Computed values

Formula	Space group	Functional	Volume-normalised absorption cross-section of a small spherical particle in water over 400–700 nm [μm²/μm³]	Volume-normalised absorption cross-section of a small spherical particle in water over 700–1350 nm [μm²/μm³]
NiZn2	#62	r2SCAN meta-GGA	18	4.0
Ba6SeS3Br2	#12	r2SCAN+rVV10	1.9	34
Cr2NiRh5	#139	r2SCAN meta-GGA	8.6	3.1
HfBe5	#191	r2SCAN meta-GGA	14	5.9
CaPt2Si2	#129	r2SCAN meta-GGA	29	4.6
MgZrRhIr	#216	r2SCAN meta-GGA	18	4.6
Ni6Zn5Ga	#10	r2SCAN meta-GGA	25	5.4
Ca2Pt3GaAl4	#115	r2SCAN meta-GGA	27	4.1
La2ZrPt3Ge4	P-4m2	r2SCAN meta-GGA	16	5.5
Sc3Cu8Ag	#156	r2SCAN meta-GGA	20	5.3
Y2ZrIr3	#194	r2SCAN meta-GGA	13	4.5
CoAsTe	#14	r2SCAN meta-GGA	7.2	1.7
Zn3Ga2Al2	P-1	r2SCAN meta-GGA	6.1	1.7
MgIr2Ge	P4/mmm	r2SCAN meta-GGA	13	6.9
PtSnS3	Pnma	r2SCAN+rVV10	9.3	3.2
AuSn3As	#12	r2SCAN+rVV10	14	5.2